Computed values

compound, space group, system, method, remark, result
orthorhombic CsAgCl2, -, mobile electrons, r2SCAN+SOC, -, maximum PF/τ at room temperature 2.6 ×10¹⁰ W/(m K² s); maximum PF/τ at 600 K 7.1 ×10¹⁰ W/(m K² s); maximum PF/τ at 900 K 12 ×10¹⁰ W/(m K² s)
BeCdGe2P4, I-4, valence-band holes, HSE06+SOC, -, maximum PF/τ at room temperature with a Seebeck coefficient of at least 100 μV/K in magnitude 9.4 ×10¹⁰ W/(m K² s); maximum PF/τ at 600 K with a Seebeck coefficient of at least 100 μV/K in magnitude 43 ×10¹⁰ W/(m K² s)
Rb2SiAs2, Ibam, electrons, r2SCAN+SOC, -, maximum PF/τ at room temperature 16 ×10¹⁰ W/(m K² s); maximum PF/τ at 600 K 37 ×10¹⁰ W/(m K² s); maximum PF/τ at 900 K 53 ×10¹⁰ W/(m K² s)
calcium gold fluoride (CaAu2F12), C2, mobile electrons, r2SCAN+SOC, "The electrons are so heavy that they may hop rather than move in bands, which the calculation assumes", maximum PF/τ at room temperature 8.6 ×10¹⁰ W/(m K² s)
Ba6SrZr(BO3)6, R-3, valence-band holes, HSE06+SOC, "The holes are so heavy that they may hop rather than move in bands, which the calculation assumes", maximum PF/τ at room temperature 7.6 ×10¹⁰ W/(m K² s); maximum PF/τ at 600 K 7.9 ×10¹⁰ W/(m K² s); maximum PF/τ at 900 K 7.8 ×10¹⁰ W/(m K² s)
ZrCuSiAs-type LaZnAsO, P4/nmm, holes, HSE06+SOC, -, maximum PF/τ at room temperature 9.1 ×10¹⁰ W/(m K² s); maximum PF/τ at 600 K 28 ×10¹⁰ W/(m K² s); maximum PF/τ at 900 K 47 ×10¹⁰ W/(m K² s)
orthorhombic BaH2, -, mobile electrons, HSE06+SOC, -, maximum PF/τ at room temperature 13 ×10¹⁰ W/(m K² s); maximum PF/τ at 600 K 36 ×10¹⁰ W/(m K² s); maximum PF/τ at 900 K 60 ×10¹⁰ W/(m K² s)
ordered Hg0.5Zn0.5O, R-3m, mobile electrons, r2SCAN+SOC, "The undoped crystal's own electrons and holes change the coefficient by 10 μV/K or more up to 10¹⁸ per cm³ at 900 K, and the second set's often at heavier doping and lower temperature too. Those values hang on the gap, and on giving electrons and holes the same relaxation time. r2SCAN usually makes a gap too narrow. HSE06 gives these bands a gap of 2.28 eV", maximum PF/τ at room temperature 8.8 ×10¹⁰ W/(m K² s); maximum PF/τ at 600 K 30 ×10¹⁰ W/(m K² s); maximum PF/τ at 900 K 59 ×10¹⁰ W/(m K² s)
BaZnAs2O7, P2_1/c, valence-band holes, HSE06+SOC, "The holes are so heavy that they may hop rather than move in bands, which the calculation assumes", maximum PF/τ at room temperature 4.3 ×10¹⁰ W/(m K² s); maximum PF/τ at 600 K 5.4 ×10¹⁰ W/(m K² s); maximum PF/τ at 900 K 5.6 ×10¹⁰ W/(m K² s)
CuPtAsS2, Cmc2_1, mobile electrons, HSE06+SOC, -, maximum PF/τ at room temperature 13 ×10¹⁰ W/(m K² s); maximum PF/τ at 600 K 38 ×10¹⁰ W/(m K² s); maximum PF/τ at 900 K 62 ×10¹⁰ W/(m K² s)
Sb3O4Cl, P2/c, mobile electrons, HSE06+SOC, -, maximum PF/τ at room temperature 8.4 ×10¹⁰ W/(m K² s); maximum PF/τ at 600 K 24 ×10¹⁰ W/(m K² s); maximum PF/τ at 900 K 35 ×10¹⁰ W/(m K² s)
SrAl2GeO6, C2/c, mobile electrons, r2SCAN+SOC, -, maximum PF/τ at room temperature 2.8 ×10¹⁰ W/(m K² s); maximum PF/τ at 600 K 7.7 ×10¹⁰ W/(m K² s); maximum PF/τ at 900 K 14 ×10¹⁰ W/(m K² s)
bismuth indium selenide (Bi2In2Se5), P-3m1, valence-band holes, r2SCAN+SOC, "The undoped crystal's own electrons and holes change the coefficient by 10 μV/K or more up to 10²⁰ per cm³ at 300 K, up to 10²¹ at 600 K and up to 10²¹ at 900 K, and the second set's often at heavier doping and lower temperature too. Those values, of which some even have their sign reversed, hang on the overlap, and on giving electrons and holes the same relaxation time. r2SCAN can close a real gap. HSE06 gives these bands no gap", maximum PF/τ at room temperature 3.0 ×10¹⁰ W/(m K² s); maximum PF/τ at 600 K 5.0 ×10¹⁰ W/(m K² s); maximum PF/τ at 900 K 3.4 ×10¹⁰ W/(m K² s)
Ruddlesden-Popper Ba2ZrO4, I4/mmm, holes, HSE06+SOC, -, maximum PF/τ at room temperature 25 ×10¹⁰ W/(m K² s); maximum PF/τ at 600 K 44 ×10¹⁰ W/(m K² s); maximum PF/τ at 900 K 50 ×10¹⁰ W/(m K² s)
magnesium beryllium tin phosphide (MgBeSn2P4), I-4, valence-band holes, r2SCAN+SOC, -, maximum PF/τ at room temperature 14 ×10¹⁰ W/(m K² s); maximum PF/τ at 600 K 45 ×10¹⁰ W/(m K² s); maximum PF/τ at 900 K 79 ×10¹⁰ W/(m K² s)
Ge3SeS2, P21/m, holes, HSE06+SOC, -, maximum PF/τ at room temperature 4.6 ×10¹⁰ W/(m K² s); maximum PF/τ at 600 K 13 ×10¹⁰ W/(m K² s); maximum PF/τ at 900 K 24 ×10¹⁰ W/(m K² s)
LaBi, Fm-3m, electrons, HSE06+SOC, -, maximum PF/τ at room temperature 1.6 ×10¹⁰ W/(m K² s); maximum PF/τ at 600 K 6.5 ×10¹⁰ W/(m K² s); maximum PF/τ at 900 K 14 ×10¹⁰ W/(m K² s)
BaLaMgTaO6, F-43m, electrons, r2SCAN+SOC, "The electrons are so heavy that they may hop rather than move in bands, which the calculation assumes", maximum PF/τ at room temperature 3.9 ×10¹⁰ W/(m K² s); maximum PF/τ at 600 K 2.9 ×10¹⁰ W/(m K² s); maximum PF/τ at 900 K 2.4 ×10¹⁰ W/(m K² s)
BiTeSe, C2/m, mobile electrons, r2SCAN+SOC, "The undoped crystal's own electrons and holes change the coefficient by 10 μV/K or more up to 10¹⁸ per cm³ at 300 K, up to 10¹⁹ at 600 K and up to 10²⁰ at 900 K, and the second set's often at heavier doping and lower temperature too. Those values hang on the gap, and on giving electrons and holes the same relaxation time. r2SCAN usually makes a gap too narrow. HSE06 gives these bands a gap of 0.33 eV", maximum PF/τ at room temperature 19 ×10¹⁰ W/(m K² s); maximum PF/τ at 600 K 46 ×10¹⁰ W/(m K² s); maximum PF/τ at 900 K 77 ×10¹⁰ W/(m K² s)
double perovskite Ca2InNbO6, -, mobile electrons, HSE06+SOC, -, maximum PF/τ at room temperature with a Seebeck coefficient of at least 100 μV/K in magnitude 8.3 ×10¹⁰ W/(m K² s)
Ag2PdP2O7, C2/c, valence-band holes, HSE06+SOC, -, maximum PF/τ at room temperature 7.7 ×10¹⁰ W/(m K² s); maximum PF/τ at 600 K 11 ×10¹⁰ W/(m K² s); maximum PF/τ at 900 K 12 ×10¹⁰ W/(m K² s)
mercury cadmium telluride (Hg2CdTe3), Cc, mobile electrons, r2SCAN+SOC, "The undoped crystal's own electrons and holes change the coefficient by 10 μV/K or more up to 10¹⁸ per cm³ at 300 K, up to 10¹⁸ at 600 K and up to 10¹⁹ at 900 K, and the second set's often at heavier doping and lower temperature too. Those values hang on the gap, and on giving electrons and holes the same relaxation time. r2SCAN can close a real gap. HSE06 gives these bands a gap of 0.18 eV", maximum PF/τ at room temperature 0.53 ×10¹⁰ W/(m K² s); maximum PF/τ at 600 K 1.8 ×10¹⁰ W/(m K² s); maximum PF/τ at 900 K 3.9 ×10¹⁰ W/(m K² s)
Ba2MgB2S6, C2/m, mobile electrons, r2SCAN+SOC, -, maximum PF/τ at room temperature 7.7 ×10¹⁰ W/(m K² s); maximum PF/τ at 600 K 17 ×10¹⁰ W/(m K² s); maximum PF/τ at 900 K 26 ×10¹⁰ W/(m K² s)
NASICON-type AgZr2(PO4)3, -, valence-band holes, r2SCAN+SOC, "The holes are so heavy that they may hop rather than move in bands, which the calculation assumes", maximum PF/τ at room temperature 7.1 ×10¹⁰ W/(m K² s); maximum PF/τ at 600 K 8.5 ×10¹⁰ W/(m K² s); maximum PF/τ at 900 K 7.3 ×10¹⁰ W/(m K² s)